With r2SCAN, we obtain for orthorhombic dicalcium stannide (at 300 K) a cubic forces at classical thermal displacements percent of harmonic of 18, a four phonon percent of heat carrying phonons scattering of 6 and a tunnelling percent of conductivity of 9.
Calculations on Ca(Sc) in calcium scandium oxide (Fd-3m, No. 227) with r2SCAN with HSE06 band edges (remark: further charges may be stable) yield a zero phonon line (electron capture at charge 0) of 4.72 eV, a relaxation energy (electron capture at charge 0) of 0.98 eV, a mean phonon energy (electron capture at charge 0) of 57 meV, a lower bound on the Huang Rhys factor (electron capture at charge 0) of 17.1, a classical barrier to nonradiative capture (electron capture at charge 0) of 3.58 eV and an emission peak if radiative (electron capture at charge 0) of 3.75 eV.
Calculations on TiSnO (P3m1, No. 156) with LDA yield a volume of 17.8 Å³/atom.
Calculations on Na5SiAs3 (P21/c, No. 14) with HSE06 yield a theoretical least direct gap of 1.59 eV, a density of 2.97 g/cm³ and an energy above competing phases of -41 meV/atom.
Calculations on P63/mmc Ho(0001) on I4/mmm Li2CN2(101) with r2SCAN+rVV10 with HSE06 band edges (remark: this method failed a lab check: a barrier's change between two metals on one substrate; 4f levels left out) yield an electron barrier of 1.14 eV and a hole barrier of 3.77 eV.
With r2SCAN with spin–orbit coupling, we obtain for Ba4Si2Te5Se3 (P1, No. 1) a undoped Seebeck coefficient (900 K) of -105 μV/K.
Calculations on Cs3VF6 (R-3m, No. 166) with r2SCAN+U yield a volume of 22.0 Å³/atom.
Calculations on the (C(N) + V(Al)) complex in w-aluminium nitride with PBE0 (remark: C_N–v_Al can rearrange into a lower defect; v_Al can rearrange into a lower defect) yield a binding energy (positive if they attract) (C_N(-1) + v_Al(-1) → C_N–v_Al(-2)) of 0.64 eV and a binding energy (positive if they attract) (C_N(-1) + v_Al(-2) → C_N–v_Al(-3)) of -0.13 eV.
Calculations on BiPt2Te2 (P63/mmc) with r2SCAN+rVV10 yield an electrons per atom (filled shells, Bi 6s) of 1.8, a band centre from the Fermi level (filled shells, Bi 6s) of -11.40 eV, an electrons per atom (filled shells, Bi 6p) of 3.1, a band centre from the Fermi level (filled shells, Bi 6p) of -4.09 eV, an electrons per atom (filled shells, Pt 5d) of 9.0 and a band centre from the Fermi level (filled shells, Pt 5d) of -3.62 eV.
With r2SCAN, we obtain for K2Mg[B6O7(OH)6]2·4H2O (P-1, No. 2) an elastic constant (C45) of 1.5 GPa, an elastic constant (C46) of -0.1 GPa and an elastic constant (C56) of 0.0 GPa.
With r2SCAN, we obtain for TaVRu (P4/nmm) a log moment slope with log volume of 3.84 and a hydrostatic bulk modulus of 243 GPa.
With r2SCAN+rVV10, we obtain for YGaTe2 (R-3m) an interband onset of 1.78 eV, a sunlight absorbed by an opaque piece of 62 %, a daylight through a 10 nm film of 38 %, a width of hyperbolic range of 0.00 eV and a mean interband ε2 from 800 to 2500 nm of 0.08.